Cu3AlNi2 in P3m1 (same cell size and shape as Ru3AlNi2) was studied in r²SCAN, where its net magnetization equals 0.19 μB per atom.
Within r²SCAN+rVV10, Mo3Te3Se in R-3 is found to have a net magnetization of 0.00 μB per atom.
Within r²SCAN, ScRhGe in P-62m is found to have a net magnetization of 0.00 μB per atom.
Within WC, HoTlSe2 in R-3m is found to have a net magnetization of 0.97 μB per atom.
Within r²SCAN+U+rVV10, GaMoO4 in I41md is found to have a net magnetization of 0.00 μB per atom.
Within r²SCAN, Y13Ag2 in P-1 is found to have a net magnetization of 0.22 μB per atom.
Within r²SCAN, TiV7 in R-3m is found to have a net magnetization of 0.00 μB per atom.
Yb6Cl13 in C2/c was studied in r²SCAN, where its net magnetization equals 0.05 μB per atom.
Within LDA, Ni8N in Fm-3m (under uniaxial strain of +1% in the [001] direction) is found to have a net magnetization of 0.23 μB per atom.
Within r²SCAN, Sr2Ru7O18 in P-1 is found to have a net magnetization of 0.00 μB per atom.
Within HISS, MnGe4S5 in I4 (on the lattice of MnGe4Se5) is found to have a net magnetization of 0.50 μB per atom.
Pt15CuSi8 in I-4m2 was studied in r²SCAN, where its net magnetization equals 0.00 μB per atom.